{"compound": "Hf4AlGe", "space_group": "P4/mcc", "method": "DFT-r2SCAN", "unit-cell volume [Å³]": 236.4, "number of atoms in the cell": 12}
{"compound": "LiMnO4V", "space_group": "Pnma", "method": "r2SCAN+U+rVV10", "unit-cell volume (28 atoms) [Å³]": 317.0}
{"compound": "AlAs4Ga5P2", "space_group": "Pmm2", "method": "GFN1-xTB (tight binding)", "unit-cell volume [Å³]": 277.0, "number of formula units Z": 1}
{"compound": "Ca3Pb", "space_group": "Pm-3m", "method": "DFT-PBEsol", "unit-cell volume (Z = 1) [Å³]": 124.6}
{"compound": "GeO4V", "space_group": "I-4", "method": "DFT-HSE06", "unit-cell volume [Å³]": 220.8, "number of formula units Z": 2, "volume per atom [Å³]": 18.40}
{"compound": "AgAl", "space_group": "P6_3/mmc", "method": "PET-OMAD-S (machine-learned potential)", "unit-cell volume [Å³]": 64.41, "number of atoms in the cell": 4}
{"compound": "AsHfNaO5", "space_group": "C2/c", "method": "DFT-r2SCAN", "unit-cell volume [Å³]": 428.2, "number of atoms in the cell": 32}
{"compound": "Fe3Sn", "space_group": "P6_3/mmc", "method": "WC", "unit-cell volume [Å³]": 106.5, "number of formula units Z": 2}